{"compound": "Pd", "method": "RPA@r2SCAN", "total energy with respect to the body-centered cubic phase [meV atom⁻¹]": -16.73}